{"compound": "ZrN (110) (rock salt type)/Ca (111) interface", "method": "r2SCAN+rVV10", "W_sep [J/m^2]": 2.43, "adhesion work (no more than twice the surface energy of the metal) [J/m^2]": 1.12, "Young contact angle θY [deg]": 0, "interlayer distance at the interface [angstrom]": 2.04}
{"compound": "CuAlO2 (01−12) (delafossite type)/Au (001) interface", "method": "r2SCAN+rVV10", "remark": "this method failed a lab check: a work of adhesion's change between two substrates", "W_sep [J/m^2]": 1.00, "adhesion work (no more than twice the surface energy of the metal) [J/m^2]": 0.998, "Young contact angle θY [deg]": 106}
{"compound": "Fe3Al2Si4 (010) with a Ni3Si (110) overlayer", "method": "r2SCAN+rVV10", "W_sep [J/m^2]": 4.79, "d_min (film–substrate) [angstrom]": 2.30, "work function of Ni3Si minus that of Fe3Al2Si4 [eV]": 0.116}
{"compound": "NbP (101) with a WP2 (010) overlayer", "method": "r2SCAN+rVV10", "W_sep [J/m^2]": 2.02, "d_min (film–substrate) [angstrom]": 2.10, "work function of WP2 minus that of NbP [eV]": 0.574}
{"compound": "Sr3Ti2O7 (001) with a WS2 (0001) overlayer", "method": "r2SCAN+rVV10", "W_sep [J/m^2]": 0.418, "d_min (film–substrate) [angstrom]": 3.13, "interface dipole [eV]": 0.511}
{"compound": "Cr3C2 (001) with a HoS (100) overlayer", "method": "r2SCAN+rVV10", "W_sep [J/m^2]": 2.19, "d_min (film–substrate) [angstrom]": 2.39, "work function of HoS minus that of Cr3C2 [eV]": -2.40}
{"compound": "AgInS2 (110) with a TaN (10-11) (P-6m2) overlayer", "method": "r2SCAN+rVV10", "remark": "this method failed a lab check: work of separation", "W_sep [J/m^2]": 3.02}
{"compound": "K(110) on Mo2C(111) (ζ-Fe2N structure)", "method": "r2SCAN+rVV10", "W_sep [J/m^2]": 1.07, "adhesion work (no more than twice the surface energy of the metal) [J/m^2]": 0.26, "Young contact angle θY [deg]": 0, "interlayer distance at the interface [angstrom]": 1.93}
{"compound": "Ca2ZnN2 (001) with a PrSF (001) overlayer", "method": "r2SCAN+rVV10", "W_sep [J/m^2]": 0.634, "d_min (film–substrate) [angstrom]": 3.07, "interface dipole [eV]": 2.13}
{"compound": "CaPtF6 (01-12) with an Ag (111) overlayer", "method": "r2SCAN+rVV10", "remark": "this method failed a lab check: work of separation", "W_sep [J/m^2]": 1.37}
{"compound": "CaGe2O5 (010) with a ScGe2 (010) overlayer", "method": "r2SCAN+rVV10", "remark": "this method failed a lab check: work of separation", "W_sep [J/m^2]": 1.74}
{"compound": "cubic SrZrO3 (110) with a cubic HfO2 (110) overlayer", "method": "r2SCAN+rVV10", "W_sep [J/m^2]": 2.14, "d_min (film–substrate) [angstrom]": 1.99, "interface dipole [eV]": -0.0273}
{"compound": "Te4O9 (0001) with a RbDyO2 (0001) overlayer", "method": "r2SCAN+rVV10", "W_sep [J/m^2]": 0.54, "d_min (film–substrate) [angstrom]": 2.75, "interface dipole [eV]": -3.21}
{"compound": "CaTiO3 (001) (orthorhombic perovskite type)/Cr (110) interface", "method": "r2SCAN+rVV10", "remark": "this method failed a lab check: a work of adhesion's change between two substrates", "W_sep [J/m^2]": 2.11, "adhesion work (no more than twice the surface energy of the metal) [J/m^2]": 2.11, "Young contact angle θY [deg]": 109}
{"compound": "C2221 Y3TaO7(110) on Fm-3m PbSe(111), fit 2", "method": "r2SCAN+rVV10", "W_sep [J/m^2]": 0.483, "d_min (film–substrate) [angstrom]": 2.31, "interface dipole [eV]": -0.0720}
{"compound": "I4/mmm Ca4Sb2O(001) on I-42d MgGeP2(110)", "method": "r2SCAN+rVV10", "W_sep [J/m^2]": 0.65, "d_min (film–substrate) [angstrom]": 2.58, "interface dipole [eV]": -0.99}